Computed values

When a random alloy of Ni0.5Mg0.5TiO3 [R-3] is calculated with r2SCAN+U, the mean magnitude of ms(Ni) inside atomic spheres is 1.69 Bohr magnetons. We ran PBEsol on tetragonal Ag2PSe4 [I-42m] (remark: doubtful: it relaxed to a cell whose proportions differ from the given one's by over 8%) and found that its frequency of the lowest Γ-point optical mode (negative values denote imaginary frequencies) is 30.82 cm^-1. We ran r2SCAN on orthorhombic Cu5Ag intermetallic [Cmmm] and found that its DOS(EF) is 0.30 per eV per atom. We ran r2SCAN+U on orthorhombic Fe5O4F8 [Cmmm] and found that its 11 component of the elastic stiffness tensor in Voigt notation is 251 GPa, its 12 component of the elastic stiffness tensor in Voigt notation is 19.0 GPa, its 13 component of the elastic stiffness tensor in Voigt notation is 66.6 GPa, its 22 component of the elastic stiffness tensor in Voigt notation is 211 GPa, its 23 component of the elastic stiffness tensor in Voigt notation is 55.5 GPa and its 33 component of the elastic stiffness tensor in Voigt notation is 225 GPa. We ran PBEsol on tetragonal Mo5NbRh2 intermetallic [P-4m2] and found that its frequency of the lowest Γ-point optical mode (negative values denote imaginary frequencies) is 83.90 cm^-1. When orthorhombic CuNi3O4 (copper nickel oxide) [Cmmm] is calculated with r2SCAN+U shifted to the HSE06 gap, the RI (long-wavelength limit) is 2.32, the ε_inf is 5.36, the RI at 589 nm is 2.46, the birefringence Δn at long wavelengths is 0.193, the optical anisotropy Δn (589 nm) is 0.253 and the lowest photon energy with direct absorption coefficient α_dir ≥ 1 μm⁻¹ is 3.05 eV. When orthorhombic Ir2SnGe (iridium tin germanide) [Pbcm] (m/n superlattice, m = 2, n = 2) is calculated with r2SCAN, the mean separation ⟨d⟩ between germanium and its 6 closest neighbors is 2.504 Å. When the CaS(100)/Ca4P2O(001) interface is calculated with r2SCAN+rVV10, the W_sep is 0.521 J m-2, the minimum distance across the interface d_min is 2.92 Å and the interface dipole potential is 0.00253 eV.